Computed values

Within PBEsol, LaScNb2O8 (I-4) is found to have a volume of the unit cell of 293.7 Å³ and a number of formula units Z of 2. Within SevenNet-0 (machine-learned potential), Nb3Co4Al5 (Pm, No. 6) is found to have a volume of the conventional unit cell of 169.9 Å³ and a number of atoms in the cell of 12. CsRh3O6 (Cm, No. 8) was studied in r²SCAN, where its volume of the conventional unit cell equals 340.2 Å³ and its number of formula units Z equals 2. Hg6S2Te3Se (P1, No. 1) was studied in Stillinger-Weber (force field), where its cell volume V equals 355.5 Å³ and its number of atoms in the cell equals 12.